PBE+D3(BJ) run on rhombohedral BaCO3 (No. 160), +1.5% [0001] uniaxial strain finished: total energy per atom referenced to zero strain = 0.101 meV atom⁻¹, σ_uniaxial (tensile > 0) = 0.351 GPa
r²SCAN run on monoclinic PdTe5 (No. 10) finished: total magnetic moment per atom = 0.0 μ_B/atom
HSE06 run on rhombohedral LiSc2NbO6 (No. 146) finished: theoretical VBM–CBM gap = 5.6 eV
r²SCAN+rVV10 run on tetragonal CaSnS2 (No. 129) finished: mass per unit volume = 3.90 g/cc, E_coh per atom = 4.40 eV per atom
GGA-PBE run on rhombohedral ScAlN2 (No. 160) finished: effective mass of electrons = 1.85 m₀
HSE06 run on otavite (CdCO3) (No. 167) finished: theoretical Eg^dir = 5.606 eV
r²SCAN run on rhombohedral Ti6NbMo (No. 166) finished: Fermi velocity = 2.45 10⁵ m/s
r²SCAN run on tetragonal LiBGeO4 (No. 82) finished: theoretical VBM–CBM gap = 5.4 eV
r²SCAN run on tetragonal Mn2Fe2Ge (No. 139) finished: maximum local magnetic moment = 3.42 Bohr magnetons, saturation magnetic polarisation Js = 0.00 T, modulus of the electron spin polarization P(EF) = 0.0 %, energy change from FM to the most stable non-FM ordering = -142 meV per magnetic atom
PBEsol+D3 run on rhombohedral AgBiPCl (No. 160), 2D form, number of layers: 1 finished: cleavage energy Ecl = 1.1 J/m²
r²SCAN run on hexagonal TiBeB (No. 194) finished: enthalpy of formation = -0.6 eV per atom
AM05 run on Sb (Pm-3m), at 0.5 GPa finished: total density of states (TDOS) at EF = 0.457 states/eV per atom, ⟨vF⟩ = 16.56 10⁵ m/s